Calculated properties

We ran DFT-r2SCAN on the (001) facet of tetragonal MgHfPt6 [P4/mmm] (2 Pt termination above HfPt) and found that its workfunction is 4.89 eV.

We ran DFT-r2SCAN on hexagonal Sc6RuSn2 [P-62m] and found that its dip position in the reflection spectrum is 430 nm and its reflectivity at the dip wavelength is 43 %.

When SrPtZn2 [Cmcm] is calculated with DFT-r2SCAN, the electric field gradient V_zz at Sr is 6.89 ×10²¹ V/m², the Sr quadrupolar asymmetry parameter η_Q is 0.99, the absolute value of the nuclear quadrupole coupling constant of strontium is 50.8 MHz, the highest pure quadrupole resonance frequency of strontium is 7.76 MHz, the electric field gradient V_zz at Zn is 5.68 ×10²¹ V/m² and the Zn quadrupolar asymmetry parameter η_Q is 0.35.

We ran DFT-r2SCAN on monoclinic Ca2ZnGa3 [Cm] and found that its elastic tensor component C44 is 49.8 GPa, its elastic tensor component C55 is 36.9 GPa, its elastic tensor component C66 is 48.3 GPa, its elastic tensor component C15 is 0.7 GPa, its elastic tensor component C25 is 6.3 GPa and its elastic tensor component C35 is 1.7 GPa.

We ran MACE-MPA-0 (machine-learned potential) on monoclinic Cs2Ag2HfSe2S2 [C2] and found that its average volume per atom is 32.0 Å3/atom.

When La4Bi2O [I4/mmm] is calculated with r2SCAN+rVV10 (remark: metallic, and in good metals electrons carry most of the heat), the Pugh ratio (K/G) is 2.20, the longitudinal sound velocity is 3.65 km s⁻¹, the speed of sound (transverse waves) is 1.94 km s⁻¹, the average elastic wave velocity v_m is 2.17 km s⁻¹, the Debye temperature (Θ_D) is 209 K and the glass limit of κ_lat is 0.44 W/(m K).

When Sr vacancy in SrV2O6 [C2/m] is calculated with r2SCAN with HSE06 band edges (remark: The perfect crystal gains by a distortion that a defect or a carrier set off in another calculation, so it is probably unstable at 0 K, and these numbers are for the undistorted form), the zero-phonon line for electron capture in charge state +2 is 2.21 eV, the reorganisation energy λ for electron capture by a centre of charge +2 is 0.95 eV, the PL peak position for radiative electron capture by the +2 charge state is 1.26 eV and the emission linewidth at 300 K for electron capture by the +2 charge state is 0.58 eV.

As measured, Li2SiO3 (Cmc21) has a density of 2530 kg/m³ (298 K, theoretical density). When orthorhombic dilithium metasilicate [Cmc21] is calculated with DFT-HSE06, the computed direct band gap is 7.49 eV, the density is 2.54 g/cm^3 and the ΔE vs. competing phases is -38 meV atom⁻¹.

When monoclinic SrIrIn [C2/m] is calculated with DFT-r2SCAN, the 5d-projected electron count per Ir site in the occupied bands is 8.3, the barycentre of the filled part of the Ir 5d band referenced to the Fermi energy is -2.48 eV, the 5s-projected electron count per In site in the occupied bands is 1.4, the barycentre of the filled part of the In 5s band referenced to the Fermi energy is -5.65 eV, the 5p-projected electron count per In site in the occupied bands is 2.3 and the barycentre of the filled part of the In 5p band referenced to the Fermi energy is -2.63 eV.

When monoclinic Cs4KSnWO3F9 [Pm] is calculated with derived from HSE06, and from the study of self-trapping (r2SCAN, with the carrier's self-interaction removed), with any spin-orbit correction, the computed self-trapped electron level above the VBM (any SOC correction included in the gap) is 1.82 eV.

When a substitutional Fe impurity at the Ga site in orthorhombic Sr2GaAlSe5 [Cmc21] is calculated with DFT-HSE06, the transition level ε(-1/0) measured from the VBM is 1.01 eV and the transition level ε(-1/0) measured down from the CBM is 1.26 eV.

When LaIn3S6 [P21/m] is calculated with DFT-HSE06, the formation energy from the elements is -1.09 eV/atom.

When monoclinic YTa3N6 [P21/m] is calculated with HSE06 with spin–orbit coupling, the undoped Seebeck coefficient at 900 K in the density-of-states scattering model is -374 uV/K.

When Zn2SnSiP4 [I-4] is calculated with DFT-r2SCAN, the hole effective mass in the heaviest direction is 0.47 m_0, the VB1–VB2 splitting at the VBM is 0.00 eV, the minimum VB1–VB2 splitting over states near the VBM is 0.00 eV and the absolute VBM offset between spin channels is 0.00 eV.

When trigonal InGeS3 [P-31m] is calculated with r2SCAN+rVV10 with HSE06 band edges, the p-type doping limit above the VBM is 0.85 eV and the n-type doping limit (E_CBM − E_F) is -0.17 eV.

We ran DFT-r2SCAN on the (100) facet of tetragonal Y14ScIn [P4/mmm] (4 Y termination above Y3Sc) and found that its workfunction is 3.02 eV.

We ran PET-OMat-S (machine-learned potential) on monoclinic IrSnTe [P21/c] and found that its lowest optical phonon frequency at Γ (imaginary shown as negative) is 63.87 1/cm.

We ran DFT-r2SCAN on SrNbVO6 [P21/c] and found that its computed direct band gap is 2.90 eV.

When trigonal CsRbMgCrH6 [P3m1] (spins alternating (10-11) planes) is calculated with DFT-PBEsol, the largest local magnetic moment (spin contribution) is 1.497 μ_B and the E − E(FM start) is 1.27 meV per Cr atom.

We ran DFT (LDA) on orthorhombic Nb3Ru6MnFe2 [Immm] and found that its net spin moment is 1.07 μ_B/atom.

When monoclinic Tl2MnTi2S6 [C2/m] is calculated with DFT-r2SCAN, the n-type DOS effective mass is 2.1 m_0, the effective density of states in the conduction band at 300 K is 7.7e+19 cm⁻³, the spacing of the two lowest conduction bands in the spin channel of the CBM is 0.02 eV, the opposite-spin CB edge relative to the overall CB minimum is 0.01 eV, the hole eff. mass is 0.73 m_0 and the valence band DOS mass is 1.1 m_0.

We ran r2SCAN+rVV10 on monoclinic Hg3Te2I2 [C2/c] and found that its 5d-projected electron count per Hg site in the occupied bands is 9.9, its barycentre of the filled part of the Hg 5d band referenced to the valence band edge E_v is -6.18 eV, its 5s-projected electron count per Te site in the occupied bands is 1.9, its barycentre of the filled part of the Te 5s band referenced to the valence band edge E_v is -10.72 eV, its 5p-projected electron count per Te site in the occupied bands is 4.5 and its barycentre of the filled part of the Te 5p band referenced to the valence band edge E_v is -1.99 eV.

We ran r2SCAN+rVV10 on monoclinic CuPS4 [C2/c] and found that its Pugh ratio (K/G) is 2.36, its longitudinal sound velocity is 3.27 km s⁻¹, its speed of sound (transverse waves) is 1.70 km s⁻¹, its average elastic wave velocity v_m is 1.90 km s⁻¹, its Debye temperature (Θ_D) is 196 K and its glass limit of κ_lat is 0.45 W/(m K).

We ran MACE-MPA-0 (machine-learned potential) on rhombohedral PtCo2Ni2Si10 [R3m] and found that its formation energy from the elements is -0.43 eV/atom.

When n-type conduction in monoclinic ScB3O6 [C2] is calculated with r2SCAN with spin–orbit coupling, the thermoelectric power at 300 K and a carrier density of 1e+18 cm⁻³ is -656 uV/K, the thermoelectric power at 300 K and a carrier density of 1e+19 cm⁻³ is -458 uV/K, the thermoelectric power at 300 K and a carrier density of 1e+20 cm⁻³ is -261 uV/K and the thermoelectric power at 300 K and a carrier density of 1e+21 cm⁻³ is -79 uV/K.

When antisite Zr on the Ca sublattice in orthorhombic perovskite calcium zirconium sulfide is calculated with r2SCAN with HSE06 band edges (remark: further charges may be stable), the N_unpaired (q = +2) is 0.00 and the N_unpaired (q = +1) is 1.

We ran r2SCAN with HSE06 band edges on a substitutional N impurity at the O site in titanite-type CaAlTaO5 (site 4e at 0 0.07 0.25) (remark: further charges may be stable) and found that its emission linewidth at 300 K for electron capture by the 0 charge state is 0.80 eV.

We ran DFT-r2SCAN on tetragonal La3ZnIn2 [P4/mmm] and found that its 5d-projected electron count per La site in the occupied bands is 2.3, its barycentre of the filled part of the La 5d band referenced to the Fermi energy is -1.59 eV, its 4f-projected electron count per La site in the occupied bands is 0.1, its barycentre of the filled part of the La 4f band referenced to the Fermi energy is -0.90 eV, its 3d-projected electron count per Zn site in the occupied bands is 9.9 and its barycentre of the filled part of the Zn 3d band referenced to the Fermi energy is -7.11 eV.

When the Pb2ZrTiO6(110) [perovskite (100)]/ZnGa2Te4(100) interface is calculated with r2SCAN+rVV10 with HSE06 band edges, the band offset VBM(Pb2ZrTiO6) − VBM(ZnGa2Te4) is -0.13 eV.

We ran DFT-r2SCAN on Zr3PtAl3Ge2 [P-62m] and found that its bare intraband plasma frequency ħω_p is 2.80 eV, its lowest unscreened intraband plasma energy over electric-field directions is 1.99 eV, its lowest plasmon excitation energy is 17.38 eV, its solar absorptance of an opaque sample is 47 %, its luminous transmittance T_lum for a 10 nm thin film is 24 % and its bandwidth of hyperbolic dispersion is 0.00 eV.

When Sb on Sn's site in ilmenite-type TiSnO3 [R-3] is calculated with r2SCAN+rVV10 with HSE06 band edges (remark: further charges may be stable), the transition level ε(0/+1) measured from the VBM is 1.36 eV and the transition level ε(0/+1) measured down from the CBM is 0.53 eV.

We ran DD-RSH-CAM with spin-orbit coupling on rhombohedral BiAl(BO3)2 [R-3] and found that its computed band gap is 5.75 eV.